{"formula": "BaCr5S8", "sg": "C2/m", "xc": "r2SCAN meta-GGA", "volume [Å³ per atom]": 18}
{"formula": "monoclinic LaAsO(11-1) surface", "sg": "P21/m", "xc": "r2SCAN meta-GGA", "work function [eV]": 3.8}
{"formula": "orthorhombic HfGeS4", "sg": "Cmc21", "xc": "r2SCAN and r2SCAN+rVV10", "highest polar longitudinal frequency [cm-1]": 521}
{"formula": "KScO2", "sg": "R-3m", "case": "C on O's site, in the growth that favours it most", "xc": "r2SCAN with HSE06 band edges", "remark": "further charges may be stable", "formation energy with Fermi level in mid gap [eV]": 4.50}
{"formula": "Ba4SiGeTe8", "sg": "Pm", "xc": "DFT (PBEsol)", "remark": "doubtful: two programs disagree under PBEsol", "mean electron effective mass [electron masses]": 0.57}
{"formula": "monoclinic Na3OsO4(OH)2", "sg": "P21/m", "xc": "r2SCAN meta-GGA", "net magnetic moment [μB per atom]": 0.0}
{"formula": "orthorhombic BaLaMnSe4", "sg": "Cmcm", "xc": "r2SCAN+rVV10", "remark": "has imaginary modes", "most imaginary phonon frequency [cm-1]": -65}
{"formula": "monoclinic Sr5SeS4", "sg": "C2/m", "case": "Li(Sr) defect, site 4i at 0.4 0 0.6", "xc": "r2SCAN+rVV10 with HSE06 band edges", "transition level above valence band (0/-1) [eV]": 0.67, "transition level below conduction band (0/-1) [eV]": 2.62}
{"formula": "Ti5FeRu4", "sg": "P4/mmm", "xc": "r2SCAN meta-GGA", "shear modulus [GPa]": 111, "Young's modulus [GPa]": 283, "Poisson ratio": 0.28, "density [g/cm³]": 8.20, "hydrostatic bulk modulus [GPa]": 212, "universal anisotropy index": 0.43}
{"formula": "tetragonal Rh2CuSb", "sg": "I4/mmm", "xc": "r2SCAN meta-GGA", "field gradient Vzz (Sb) [×10²¹ V/m²]": -5.93, "field gradient's asymmetry (Sb)": 0.00, "quadrupole coupling size (Sb) [MHz]": 77.9, "highest NQR line (Sb) [MHz]": 23.4}
{"formula": "monoclinic Fr2UO2S2", "sg": "C2/m", "xc": "r2SCAN+rVV10", "mean Bader basin volume (Fr) [Å³]": 40.3, "mean Bader basin volume (U) [Å³]": 16.6, "mean Bader basin volume (O) [Å³]": 16.5, "mean Bader basin volume (S) [Å³]": 33.4}
{"formula": "rhombohedral NaLuS2(0001) on TiO2(110) (P42/mnm)", "xc": "r2SCAN+rVV10", "work of separation [J/m²]": 0.531, "shortest distance across [Å]": 2.21, "interface dipole [eV]": -2.10}